DFT results

With DFT (r2SCAN), we obtain for the (20-1) Fe2CoSe4 surface in C2/m, monoclinic (terminated by Se over Se and Fe) a cleavage energy of 7.2 meV/Å² and a mean tensile surface stress (τ_11 + τ_22)/2 of 0.2 N/m.
Calculations on Sn2Ga2Ca2O9 in Pbcn, orthorhombic with DFT (r2SCAN) yield a ΔH_f of -2.38 eV/atom.
With r2SCAN+U, we obtain for manganese(II,III) oxide in I41/amd, tetragonal (temp. 300 K) a κ_lat of 13 W/m-K, a phonon thermal conductivity of the isotopically pure crystal of 13 W/m-K, a lattice contribution to the thermal conductivity with 100 nm grains of 8.3 W/m-K, a thermal diffusivity due to phonons of 4.7 mm²/s, a volumetric heat capacity at constant volume of 2.83 MJ/(m³ K) and a heat-capacity-weighted phonon–phonon linewidth in per cent of frequency of 1.5. When it is measured, the thermal conductivity is 7.23 W/(m K) (ceramic, 310.9 K, bulk density 4.21 g/cm3).
With DFT (r2SCAN), we obtain for Li7SbO6 in R3, rhombohedral a per-axis rms displacement of Li atoms from equilibrium at 0 K of 0.080 angstrom, a per-axis rms displacement of Sb atoms from equilibrium at 0 K of 0.029 angstrom and a per-axis rms displacement of O atoms from equilibrium at 0 K of 0.055 angstrom.
Calculations on Te_{Se} (site 1 of 2) in PtSSe in C2/m, monoclinic (sublattice concentration 1/8) with revPBE0 yield a calculated maximum bandgap in the neighbourhood of the Fermi energy of 1.099 eV and a calculated energy separation between the highest filled and lowest empty states of 1.099 eV.
Calculations on N_{O} in Nb2O13Se4 in Pc, monoclinic (under growth conditions most conducive to the defect, on the 2a site at (0.18, 0.01, 0.05)) with r2SCAN with HSE06 band edges yield an energy of formation for net charge +2 with the electron chemical potential at the VBM of 1.76 eV, an energy of formation for net charge 0 with the electron chemical potential at the VBM of 4.46 eV and an energy of formation for net charge -1 with the electron chemical potential at the VBM of 5.55 eV.
Calculations on Ca3SeC3 in Cmmm, orthorhombic (+0.5% strain applied along the [010] axis) with vdW-DF-C09 yield a wavenumber of the lowest-lying optical phonon at the Brillouin zone centre (negative if imaginary) of 27.69 cm^-1.
Calculations on paired Ag-on-Pd and Pd-on-Ag antisites in AgPd2Y6 in Immm, orthorhombic (charge: 0) with DFT (r2SCAN) yield a close anti-site pair energy of 0.40 eV.
Calculations on Al6GaZn2 in C2/m, monoclinic with DFT (r2SCAN) yield a width of the energy range where the principal components of Re ε differ in sign of 0.00 eV and an absorptive part ε_2 of the interband dielectric function averaged from 800 to 2500 nm of 105.
With HISS, we obtain for Fe7Nb6 in R-3m, rhombohedral (pressurized to 8 GPa) a net magnetization of 1.24 Bohr magnetons per atom.
With DFT (r2SCAN), we obtain for Pt6RhSb in P4/mmm, tetragonal an intraband plasma frequency of 2.64 eV, an rms Fermi velocity ⟨v_F²⟩^(1/2) of 2.02 ×10⁵ m/s, a ρ·λ of 15.8 ×10⁻¹⁶ Ω m², a plasma frequency along the direction where it is lowest of 2.12 eV, a largest intraband plasma frequency of 2.86 eV and a ρ_0λ along the best axis of 13.6 ×10⁻¹⁶ Ω m².
With DFT (r2SCAN), we obtain for ordered Mg0.5Hg0.25Zn0.25Te0.5S0.5 in Fmm2, orthorhombic a mean high-frequency relative permittivity of 6.290 and a polarization-averaged long-wavelength refractive index of 2.508.
Calculations on Ta3TiN2 in P3m1 with PET-OMat-S (machine-learned potential) yield a wavenumber of the lowest-lying optical phonon at the Brillouin zone centre (negative if imaginary) of 52.69 cm^-1.
With DFT (r2SCAN), we obtain for TiNaCsO3 in Cmcm, orthorhombic an ε_∞ of 3.41, an ionic dielectric constant of 7.29, an optical index n of 1.85, a birefringence of 0.211, an electronic zero-frequency reflectivity R(0) of 0.089 and an electronic part of the polarisability (α_el) of 10.1 Å³ per formula unit.
Calculations on Al2Rh2FeSc in P4/mmm, tetragonal (double counting: fixed, bands: r2scan, kelvin: 600) with r2SCAN+DMFT at 600 K with a fixed double counting, paramagnetic yield an E_g (DMFT, paramagnetic) of 0.0 eV, a m*/m_band (DMFT) of 1.39, an electronic specific heat coefficient γ per formula unit from dynamical mean-field theory of 7.4 mJ/(mol K²), a largest long-lived local moment of the paramagnet along a single axis from dynamical mean-field theory of 0.42 Bohr magnetons and a largest instantaneous local magnetic moment along one axis from DMFT of 1.69 Bohr magnetons.
Calculations on BiMgF6 in C2/m, monoclinic with r2SCAN+D3(BJ) yield a ΔH_f of -2.73 eV/atom.
Calculations on ordered Rb0.5Li0.5HBrCl in C2, monoclinic (C2 ordered phase, 22% dissimilar pairs) with vdW-DF-C09 (remark: doubtful: it includes the strain energy of another functional's geometry) yield a configurational energy relative to the ordered C2 structure containing 67% unlike pairs of -10.04 meV/atom.
With r2SCAN+rVV10, we obtain for Sb0.31Te0.69 glass (remark: a learned potential made the glass) a harmonic c_V at 100 K of 0.170 J/(g K), a harmonic c_V at 150 K of 0.184 J/(g K), a harmonic c_V at 200 K of 0.190 J/(g K), a harmonic c_V at 250 K of 0.193 J/(g K), a harmonic c_V at 300 K of 0.194 J/(g K) and a harmonic c_V at 400 K of 0.196 J/(g K).
Calculations on H3OBF4 in P-1, triclinic with r2SCAN+rVV10 yield a ΔH_f of -2.17 eV/atom.
With r2SCAN+U, we obtain for the (110) surface of CsMnF4 in P4/n (ending in F over CsMnF2, from the bulk band edges) a conduction band minimum below the vacuum level of 4.25 eV.
Calculations on RhMnO4 in P21/c, monoclinic with r2SCAN+U yield a bulk elastic modulus of 236 GPa.
Calculations on MgNi2P2 in I4/mmm with SCAN (remark: doubtful: it includes the strain energy of another functional's geometry) yield a ΔH_f of -0.58 eV/atom.
Calculations on Pt2Ni2Fe3 in C2/m, monoclinic with DFT (r2SCAN) yield an elastic modulus c11 of 285 GPa, an elastic modulus c12 of 201 GPa, an elastic modulus c13 of 132 GPa, an elastic modulus c22 of 237 GPa, an elastic modulus c23 of 177 GPa and an elastic modulus c33 of 314 GPa.
With DFT (r2SCAN), we obtain for InGeF7 in P21, monoclinic a net magnetization of 0.00 Bohr magnetons per atom.
With hybrid DFT (HSE06), we obtain for the Si_{Zr}–V_{O} pair in monoclinic zirconia in P21/c, monoclinic (remark: shallow levels aren't counted) an upper limit of the stable charge-state range of 2 e and a lowest stable charge state of -2 e.
Calculations on Gd on Hg's site in Cu2HgSnS4 in I-42m with hybrid DFT (HSE06) (remark: further charges may be stable; 4f levels left out) yield a (+1/0) charge transition level above the VBM of 0.69 eV and a (+1/0) charge transition level below the CBM of 0.00 eV.
Calculations on ordered Hg0.2Cd0.8Te in I-4, tetragonal (temperature: 300, mass of: Hg, mass: 112.4) with Boltzmann equation in r2SCAN+rVV10, with Hg's mass set to 112.4 yield a directionally averaged κ_L at 300 K from the r2SCAN phonon BTE with one element's mass altered of 2.27 W/m-K, a r2SCAN Boltzmann-transport lattice thermal conductivity κ_l along the best-conducting direction at 300 K after mass substitution on one element of 2.36 W/m-K, a lattice thermal conductivity along the least conductive direction at 300 K (BTE, r2SCAN, one element's atomic mass modified) of 2.08 W/m-K, a lattice thermal conductivity anisotropy κ_max/κ_min at 300 K with one element's mass changed (BTE, r2SCAN) of 1.14, an isotopically pure average lattice thermal conductivity at 300 K (r2SCAN, BTE, one element's mass changed) of 2.28 W/m-K and a mean fractional linewidth ⟨Γ/ω⟩ at T = 300 K from the phonon BTE (r2SCAN, one element assigned a different mass) of 3.86 %.
With HSE06 + spin-orbit coupling, we obtain for electrons as charge carriers in inverse spinel zinc orthostannate in Imma, orthorhombic a thermoelectric power at 900 K and a carrier density of 1e+18 cm⁻³ of -465 μV K⁻¹, a thermoelectric power at 900 K and a carrier density of 1e+19 cm⁻³ of -271 μV K⁻¹ and a thermoelectric power at 900 K and a carrier density of 1e+20 cm⁻³ of -106 μV K⁻¹.
With QSGW, we obtain for SnGe4Si in Imm2, orthorhombic (pressurized to 3 GPa) a calculated energy band gap of 0.87 eV.
With r2SCAN+rVV10, we obtain for Rb2SiSe2S in C2/m, monoclinic an electron effective mass for density of states calculations of 1.1 m₀, a N_c at 300 K of 2.8e+19 cm^-3, an energy distance from the lowest conduction band to the next of 0.67 eV, an effective hole mass of 3.3 m₀, a m_h* (DOS) of 5.0 m₀ and a N_V (300 K) of 2.8e+20 cm^-3.
Calculations on α2-trititanium aluminide ([1-100], [0001] shear strain component = +3.6%) with hybrid DFT (HSE06) (remark: doubtful: the k-mesh, or the interpolation on it, may be too coarse) yield a shear stress σ_s of 2.417 GPa.
Calculations on chiolite (Al3Na5F14) with revPBE yield a ΔH_f of -3.12 eV/atom. In experiments on it, the formation enthalpy is -7581.4 kJ/mol, or -3.5716 eV/atom (chiolite, single crystal, 298.15 K, solid-electrolyte emf).